Calculated properties

Calculations on tetragonal Ba2Au4InAl3 [P-4m2, tetragonal] with r2SCAN meta-GGA yield an unscreened intraband plasma energy of 4.43 eV, an unscreened plasma energy (minimum over polarisation directions) of 3.47 eV, a lowest plasmon energy ħω_pl of 10.52 eV, a localized surface plasmon resonance quality factor −ε1/ε2 at 633 nm of 0.70, a solar absorptance αs (opaque) of 32 % and a daylight transmission at 10 nm thickness of 29 %.
With r2SCAN meta-GGA, we obtain for tetragonal Sc2RuGa8 [P4/mmm, tetragonal] an unscreened intraband plasma energy of 4.74 eV, an unscreened plasma energy (minimum over polarisation directions) of 4.27 eV, a lowest plasmon energy ħω_pl of 14.81 eV, a solar absorptance αs (opaque) of 37 %, a daylight transmission at 10 nm thickness of 15 % and a hyperbolic bandwidth of 0.00 eV.
With r2SCAN meta-GGA, we obtain for tetragonal MoNi4Pd3 [I4/mmm, tetragonal] an unscreened intraband plasma energy of 3.72 eV, an unscreened plasma energy (minimum over polarisation directions) of 3.37 eV, a localized surface plasmon resonance quality factor −ε1/ε2 at 633 nm of 0.38, a solar absorptance αs (opaque) of 28 %, a daylight transmission at 10 nm thickness of 12 % and a hyperbolic bandwidth of 0.00 eV.
With r2SCAN meta-GGA, we obtain for trigonal Sc3Ag2Zn [P-3m1, trigonal] an unscreened intraband plasma energy of 4.29 eV, an unscreened plasma energy (minimum over polarisation directions) of 3.97 eV, a lowest plasmon energy ħω_pl of 11.94 eV, a localized surface plasmon resonance quality factor −ε1/ε2 at 633 nm of 0.13, a solar absorptance αs (opaque) of 45 % and a daylight transmission at 10 nm thickness of 44 %.
With r2SCAN meta-GGA, we obtain for rhombohedral Sc8As4PS3 [R-3m, rhombohedral] an unscreened intraband plasma energy of 4.44 eV, a lowest plasmon energy ħω_pl of 18.23 eV, a solar absorptance αs (opaque) of 59 %, a daylight transmission at 10 nm thickness of 45 %, a hyperbolic bandwidth of 0.00 eV and an interband ε2 averaged over 800–2500 nm of 2.0.
Calculations on orthorhombic Sn2AsP [Amm2, orthorhombic] with r2SCAN meta-GGA yield an unscreened intraband plasma energy of 7.20 eV, an unscreened plasma energy (minimum over polarisation directions) of 2.66 eV, a lowest plasmon energy ħω_pl of 16.01 eV, a solar absorptance αs (opaque) of 38 %, a daylight transmission at 10 nm thickness of 15 % and a hyperbolic bandwidth of 0.81 eV.
With r2SCAN meta-GGA, we obtain for tetragonal V2WRu3 [P4/mmm, tetragonal] an unscreened intraband plasma energy of 4.72 eV, an unscreened plasma energy (minimum over polarisation directions) of 2.52 eV, a lowest plasmon energy ħω_pl of 10.79 eV, a solar absorptance αs (opaque) of 35 %, a daylight transmission at 10 nm thickness of 10 % and a hyperbolic bandwidth of 0.00 eV.
With r2SCAN meta-GGA, we obtain for hexagonal MgFe6Sn6 [P6/mmm, hexagonal] an unscreened intraband plasma energy of 1.96 eV, an unscreened plasma energy (minimum over polarisation directions) of 1.74 eV, a lowest plasmon energy ħω_pl of 15.51 eV, a solar absorptance αs (opaque) of 44 %, a daylight transmission at 10 nm thickness of 19 % and a hyperbolic bandwidth of 0.00 eV.